First-principles data

Crystal & Space group & Case & Theory & Remark & Result \\
\hline
cubic molybdenum palladium nitride (Mo$_3$Pd$_2$N) & P4$_1$32 & S$_{N}$ defect, sublattice concentration 1/4 & r2SCAN+D3(BJ) & - & D(E) averaged from about 0.4 eV below to about 0.4 eV above E$_F$ 0.529 states/eV per atom \\
tetragonal titanium tantalum germanide (Ti$_4$TaGe$_3$) & I4/mcm & V$_{Ta}$ (q = 0) defect, cell size N$_{atoms}$ = 32 & hybrid DFT (HSE06) & - & D(E) averaged from about 0.4 eV below to about 0.4 eV above E$_F$ 0.493 states/eV per atom \\
A7 antimony & - & Zr$_{Sb}$ defect, sublattice concentration 1/54 & N12 & - & D(E) averaged from about 0.4 eV below to about 0.4 eV above E$_F$ 0.295 states/eV per atom \\
tetragonal Ag$_4$Cu intermetallic & P4/mmm & Mg$_{Ag}$ defect (site 5 of 5), doped with 6.25% magnesium & hybrid DFT (HSE06) & doubtful: differences from other cells or methods may come from unequal k-meshes, smearings or other settings & D(E) averaged from about 0.4 eV below to about 0.4 eV above E$_F$ 0.234 states/eV per atom \\
cubic platinum gallium germanide (PtGaGe) & F$\bar{4}$3m & - & MS-B86bl & doubtful & D(E) averaged from about 0.4 eV below to about 0.4 eV above E$_F$ 0.345 states/eV per atom \\
LuGe & P21/m & - & DFT (PBEsol) & - & D(E) averaged from about 0.4 eV below to about 0.4 eV above E$_F$ 0.439 states/eV per atom; Voigt–Reuss–Hill shear modulus 60.42 GPa; VRH Young's modulus 148.9 GPa; Poisson's ratio (Voigt–Reuss–Hill average) 0.232; polycrystalline longitudinal sound velocity 4.146 km s⁻¹; transverse sound velocity v$_t$ of the polycrystalline aggregate 2.450 km s⁻¹ \\
rhombohedral WTe$_3$Se$_8$ & R$\bar{3}$m & - & r2SCAN+rVV10 & - & D(E) averaged from about 0.4 eV below to about 0.4 eV above E$_F$ 0.352 states/eV per atom; Γ-point frequency of the computational cell's topmost phonon branch 216.2 cm⁻¹ \\
orthorhombic hafnium zirconium titanium silicide (HfZr$_2$TiSi$_8$) & Amm2 & Ta$_{Zr}$ defect, doped with 16.7% tantalum & HSE03 & - & D(E) averaged from about 0.4 eV below to about 0.4 eV above E$_F$ 0.263 states/eV per atom \\
pyrite-type platinum dibismuthide & - & - & N12 & - & D(E) averaged from about 0.4 eV below to about 0.4 eV above E$_F$ 0.438 states/eV per atom \\
tetragonal Y$_5$Zn$_2$Bi intermetallic & I4/mcm & Li$_{Zn}$ defect, sublattice concentration 1/8 & hybrid DFT (HSE06) & - & D(E) averaged from about 0.4 eV below to about 0.4 eV above E$_F$ 0.628 states/eV per atom \\
trigonal SrCaZn$_2$Sn$_2$ intermetallic & P3m1 & Sc$_{Sr}$ defect, sublattice concentration 1/4 & DFT (PBEsol) & - & D(E) averaged from about 0.4 eV below to about 0.4 eV above E$_F$ 0.284 states/eV per atom \\
hexagonal Zr$_2$NiAsP & P6$_3$/mmc & P$_{As}$ (q = 0) defect, cell size N$_{atoms}$ = 30 & hybrid DFT (HSE06) & - & D(E) averaged from about 0.4 eV below to about 0.4 eV above E$_F$ 0.192 states/eV per atom \\
rhombohedral TaTi$_3$Si$_4$C$_8$ & R3m & 8 GPa & hybrid DFT (HSE06) & - & D(E) averaged from about 0.4 eV below to about 0.4 eV above E$_F$ 0.125 states/eV per atom \\
Ru2Co3Ni5 & P3m1 & Ir substituting for Co (site 2 of 3), 8.33% Ir & DFT (PBEsol) & - & D(E) averaged from about 0.4 eV below to about 0.4 eV above E$_F$ 1.298 states/eV per atom; spin polarisation near the Fermi level -35.89 %; net spin magnetic moment per cell 28.02 Bohr magnetons; highest spin magnetic moment among all atomic sites 1.778 Bohr magnetons \\
hexagonal lutetium (Lu) & P6$_3$/mmc & - & WC & - & D(E) averaged from about 0.4 eV below to about 0.4 eV above E$_F$ 1.535 states/eV per atom \\
orthorhombic lanthanum zinc silicide (LaZn$_3$Si) & Fmm2 & - & hybrid DFT (HSE06) & - & D(E) averaged from about 0.4 eV below to about 0.4 eV above E$_F$ 0.219 states/eV per atom \\
tetragonal Mg$_{12}$RhIn$_3$ intermetallic & P4/mmm & - & DFT (r2SCAN) & - & D(E) averaged from about 0.4 eV below to about 0.4 eV above E$_F$ 0.410 states/eV per atom \\
trigonal NbW$_3$S$_3$Se$_5$ & P3m1 & 3 GPa & HSE06+D3(BJ) & - & D(E) averaged from about 0.4 eV below to about 0.4 eV above E$_F$ 0.164 states/eV per atom \\
orthorhombic Cs$_2$ZnCl$_3$F$_2$ & Amm2 & - & hybrid DFT (HSE06) & - & D(E) averaged from about 0.4 eV below to about 0.4 eV above E$_F$ 0.486 states/eV per atom; Γ-point frequency of the computational cell's topmost phonon branch 397.7 cm⁻¹ \\
monoclinic Ca$_2$MgNi$_2$ intermetallic & C2/m & - & DFT (r2SCAN) & - & D(E) averaged from about 0.4 eV below to about 0.4 eV above E$_F$ 0.472 states/eV per atom \\
cubic Mg$_7$In intermetallic & Fm$\bar{3}$m & V$_{Mg}$ (q = 0) defect (next to 12 Mg), cell size N$_{atoms}$ = 64 & hybrid DFT (HSE06) & - & D(E) averaged from about 0.4 eV below to about 0.4 eV above E$_F$ 0.374 states/eV per atom \\
tetragonal Cd$_4$Ag intermetallic & I4/m & - & DFT (r2SCAN) & - & D(E) averaged from about 0.4 eV below to about 0.4 eV above E$_F$ 0.328 states/eV per atom \\
tetragonal scandium iron zinc germanide (Sc$_2$FeZn$_4$Ge$_2$) & I4/mmm & AFM stacking of FM (101) layers & hybrid DFT (HSE06) & - & D(E) averaged from about 0.4 eV below to about 0.4 eV above E$_F$ 0.269 states/eV per atom; highest spin magnetic moment among all atomic sites 2.855 Bohr magnetons \\
Y2Pt3ZnGa4 & C222 & Cu substituting for Pt (4-fold site), 1 in 9 & hybrid DFT (HSE06) & - & D(E) averaged from about 0.4 eV below to about 0.4 eV above E$_F$ 0.415 states/eV per atom \\